Computed values

| Crystal | Theory | Remark | Result | expt. |
|---|---|---|---|---|
| Pm-3m KTaO3(100) covered by Pm-3m BaSnO3(100) | r²SCAN+rVV10 with HSE06 band edges | - | ΔE_v (BaSnO3 relative to KTaO3) 1.11 eV; ΔE_c (BaSnO3 relative to KTaO3) 0.262 eV | - |
| F-43m InSb(110) on Pnma YScO3(001) | r²SCAN+rVV10 with HSE06 band edges | - | ΔE_v (InSb relative to YScO3) 2.88 eV | - |
| Pnma SrY2O4(100) on P-3m1 Pd3P2S8(0001) | r²SCAN+rVV10 with HSE06 band edges | - | ΔE_v (SrY2O4 relative to Pd3P2S8) 1.21 eV; ΔE_c (SrY2O4 relative to Pd3P2S8) 3.99 eV | - |
| Pbca HfO2(001) covered by Fd-3m C(100) | r²SCAN+rVV10 with HSE06 band edges | - | ΔE_v (C relative to HfO2) 3.60 eV; ΔE_c (C relative to HfO2) 2.90 eV | the interface of C with HfO2: valence band offset 2.6 eV (C's edge is the higher, 120 C ALD film on H-terminated diamond), conduction band offset 2.7 eV (in size, 120 C ALD film on H-terminated diamond) |
| I-42d MgGeP2(001) on I-42d MgGeAs2(001), fit 4 | r²SCAN+rVV10 with dielectric-dependent hybrid r²SCAN band edges | not checked against measurements | ΔE_v (MgGeP2 relative to MgGeAs2) -0.53 eV; ΔE_c (MgGeP2 relative to MgGeAs2) 0.05 eV | - |
| P4_2/mbc SeO2(100) covered by R-3 ZnGeO3(0001) | r²SCAN+rVV10 with HSE06 band edges | - | ΔE_v (ZnGeO3 relative to SeO2) 2.47 eV; ΔE_c (ZnGeO3 relative to SeO2) 1.91 eV | - |
| P4mm PbTiO3(100) covered by F-43m CdTe(110) | r²SCAN+rVV10 with HSE06 band edges | - | ΔE_v (CdTe relative to PbTiO3) 1.38 eV; ΔE_c (CdTe relative to PbTiO3) -0.186 eV | - |
| Fm-3m Tl2PtCl6(100) on P63/mmc LiO(10-12) | r²SCAN+rVV10 with HSE06 band edges | - | ΔE_v (Tl2PtCl6 relative to LiO) -1.27 eV; ΔE_c (Tl2PtCl6 relative to LiO) -3.07 eV | - |
| P6_3mc GaN(0001)A covered by P6_3/mmc YCuO2(11-20) | r²SCAN+rVV10 with HSE06 band edges | - | ΔE_v (YCuO2 relative to GaN) 0.79 eV; ΔE_c (YCuO2 relative to GaN) 1.51 eV | - |
| P6_3/mmc Zr2N2S(0001) covered by Fm-3m PbSe(100) | r²SCAN+rVV10 with HSE06 band edges | - | ΔE_v (PbSe relative to Zr2N2S) 0.78 eV | - |
| P4/nmm CaHI(001) covered by Fm-3m CaS(100) | r²SCAN+rVV10 with HSE06 band edges | - | ΔE_v (CaS relative to CaHI) 1.51 eV; ΔE_c (CaS relative to CaHI) 0.987 eV | - |
| Pm-3m SrTiO3(110) covered by Cmcm Sr2Ta2O7(010) | r²SCAN+rVV10 with HSE06 band edges | - | ΔE_v (Sr2Ta2O7 relative to SrTiO3) -0.747 eV; ΔE_c (Sr2Ta2O7 relative to SrTiO3) 0.275 eV | - |